RePtSe2Te2 in P-3m1 by DFT-LDA (remark: doubtful) => formation energy -0.06 eV/atom
C10H12N2O7 in P1 by r2SCAN+rVV10 => formation energy -0.55 eV/atom
Hf4ZrN6 in Cmcm by r2SCAN meta-GGA => formation energy -1.88 eV/atom
CaGe2AsP in P2/m by DFT-LDA => formation energy -0.47 eV/atom
CuNiFeTe3 in P21/m by r2SCAN+rVV10 => formation energy -0.13 eV/atom
cubic CsK2Sb by r2SCAN+rVV10 => formation energy -0.59 eV/atom
Ag2GaBSSe3 in No. 1 by DFT (PBEsol) => formation energy -0.28 eV/atom
Bi2CoMnO6 in No. 146 by r2SCAN+U => formation energy -1.50 eV/atom
zinc-blende CuCl in No. 216 by optB86b-vdW => formation energy -0.51 eV/atom [experiment: formation enthalpy -136 kJ/mol (298.15 K)]
Zr7TaSi8 in No. 8 by DFT (PBEsol) => formation energy -0.96 eV/atom
Cs2VSbO6 in Pnma by r2SCAN meta-GGA => formation energy -2.18 eV/atom
Cs2Ba3Cu2Sb2S10 in C2/m by r2SCAN+rVV10 => formation energy -1.27 eV/atom
RbSnP in R3m by PBEsol+D3 => formation energy -0.37 eV/atom
Ag2Au6InSb in No. 5 by PET-OMAD-S (machine-learned potential) => formation energy -0.04 eV/atom
KHfS2 in No. 166 by PBEsol+SOC (remark: doubtful: it includes the strain energy of another functional's geometry) => formation energy -1.54 eV/atom
BaZnCo2F8 in No. 2 by r2SCAN+U => formation energy -2.79 eV/atom
ScTi2Ta in P4/mmm by r2SCAN meta-GGA => formation energy 0.10 eV/atom
Zr2Ti2PdAu in No. 119 by HSE06 hybrid DFT => formation energy -0.43 eV/atom
Ca3Rh2Ge2 in No. 57 by r2SCAN meta-GGA => formation energy -0.81 eV/atom
Ti2Cu3Si in P63/mmc by PET-OMat-S (machine-learned potential) => formation energy -0.32 eV/atom
BaMoS3 in No. 221 by DFT (PBEsol) => formation energy -1.17 eV/atom
Fr2MnI4Cl2 in No. 139 by LAK (remark: doubtful: it includes the strain energy of another functional's geometry) => formation energy -1.39 eV/atom
Ba2MnO4 in No. 139 by r2SCAN+U => formation energy -2.62 eV/atom
YZnInSe3 in No. 63 by r2SCAN+rVV10 => formation energy -1.24 eV/atom
W2Mn3CoGa2 in No. 107 by r2SCAN meta-GGA => formation energy 0.07 eV/atom
GdCuO3 in Pnma by r2SCAN meta-GGA => formation energy -2.21 eV/atom
YAuO2 in No. 194 by MACE-MPA-0 (machine-learned potential) => formation energy -2.36 eV/atom
Pa8HfS17 in No. 12 by r2SCAN meta-GGA => formation energy -1.92 eV/atom
Sc3RuZn2 in No. 65 by r2SCAN meta-GGA => formation energy -0.51 eV/atom
C11H15ClN2O3S in No. 2 by r2SCAN+rVV10 => formation energy -0.29 eV/atom
InAl7As8 in No. 25 by PET-OMAD-S (machine-learned potential) => formation energy -0.40 eV/atom
Cs2Ge4O7 in P-3m1 by r2SCAN meta-GGA => formation energy -1.76 eV/atom